Calculated properties

At the DFT-r2SCAN level, orthorhombic NaKSiF6 (space group Pnma) shows a field gradient Vzz (K) of -1.32 ×10²¹ V/m², a field gradient's asymmetry (K) of 0.54, a quadrupole coupling size (K) of 1.92 MHz, a highest NQR line (K) of 1.01 MHz, a field gradient Vzz (Na) of -0.67 ×10²¹ V/m² and a field gradient's asymmetry (Na) of 0.59.
At the DFT-r2SCAN level, bct In shows a density of 7.25 g/cm³, an energy above competing phases of 1 meV/atom, a cohesive energy of 2.40 eV/atom and a states at Fermi level of 0.41 per eV per atom. As measured, it has a density of 7.279 g/cm³ (initial density of shock samples) and a cohesive energy of 2.52 eV per atom (tetragonal).
According to DFT-r2SCAN, monoclinic Au4AgMg (space group C2/m) has a reflectance (450 nm) of 47 %, a reflectance (550 nm) of 78 %, a reflectance (633 nm) of 83 % and a reflectance (650 nm) of 84 %.
At the DFT-r2SCAN level, monoclinic PdNi3Ti2HfAs4 (space group Pm) shows an elastic constant (C11) of 211 GPa, an elastic constant (C12) of 105 GPa, an elastic constant (C13) of 96.8 GPa, an elastic constant (C22) of 223 GPa, an elastic constant (C23) of 111 GPa and an elastic constant (C33) of 266 GPa.
At the MACE-MPA-0 (machine-learned potential) level, the (10-10) hexagonal Al3ZnSc3Ge2 surface (space group P-62m) (slab thickness = 11.7 Å) shows a surface energy of 1.17 J/m².
At the r2SCAN+D3(BJ) level, molybdenum substituting for tantalum (MoTa) (site 1 of 2) in 6R-TaS2 (space group R3m) (1 out of 8) shows a substitution energy of 1.54 eV.
At the r2SCAN+rVV10 with HSE06 band edges level, a selenium monovacancy (VSe) in orthorhombic AlMgYSe4 (space group Imma) (site multiplicity 8, Wyckoff letter i, coordinates 0.24, 0.25, 1.0) (remark: further charges may be stable) shows a transition level above valence band (+2/+1) of 1.31 eV, a transition level below conduction band (+2/+1) of 0.09 eV, a transition level above valence band (+1/0) of 1.37 eV and a transition level below conduction band (+1/0) of 0.02 eV.
At the r2SCAN+U and HSE06 level, LaCuFeO4(O2) (space group P1) (remark: signs depend on the cell's orientation) shows a piezoelectric strain coefficient (d31) of 2.4 pC/N, a piezoelectric strain coefficient (d32) of -4.2 pC/N, a piezoelectric strain coefficient (d33) of -3.7 pC/N, a piezoelectric strain coefficient (d34) of 8.4 pC/N, a piezoelectric strain coefficient (d35) of -11.8 pC/N and a piezoelectric strain coefficient (d36) of -6.0 pC/N.
At the DFT-r2SCAN level, orthorhombic Y2SiP (space group Cmcm) shows a shear modulus of 60 GPa and a Young's modulus of 147 GPa.
At the PET-OMAD-S (machine-learned potential) level, tetragonal SnInCu6 (space group P4/mmm) (1/1 superlattice) shows a formation energy of 0.01 eV per atom.
At the HSE06+SOC level, In0.25Al0.125Ga0.625As/Al0.125Ga0.875As0.75Sb0.25 (substrate: GaAs(001)) shows an electron barrier from the first layer into the second of 0.250 eV, a hole barrier from the first layer into the second of -0.306 eV, a computed first layer's gap of 1.16 eV and a computed second layer's gap of 1.10 eV.
At the r2SCAN+rVV10 level, Cmc21 Si2N2O(010) on P-3m1 Tm2O2S(0001), fit 3 shows a work of separation of 2.27 J/m², a shortest distance across of 1.65 Å and an interface dipole of 1.89 eV.
According to TASK, 3R-MoS2 (space group R3m) (+3% [0001] uniaxial strain) has a computed band gap of 1.25 eV.
According to r2SCAN+rVV10, monoclinic Gd2CaTe4 (space group P2/m) has a distance to the next valence band of its spin of 0.00 eV.
According to r2SCAN+rVV10, a hexagonal PtSb(10-11)/rutile CoF2(110) junction has a shortest distance across of 2.43 Å and an interface dipole of -1.06 eV.
According to DFT-r2SCAN, trigonal Pa2Th2O9 (space group P-3m1) (temperature: 300) has a lattice thermal conductivity along c at 300 K by the Boltzmann equation in r2SCAN of 4.22 W/(m K).